Computed values

Crystal & Space group & Theory & Ratio of absorption cross-section to particle volume for a small sphere suspended in water at wavelengths of 400 to 700 nm [μm²/μm³] & Ratio of absorption cross-section to particle volume for a small sphere suspended in water at wavelengths of 700 to 1350 nm [μm²/μm³] \\
\hline
tetragonal SrRh4As2 & P4_2/mnm & DFT-r2SCAN & 18 & 3.9 \\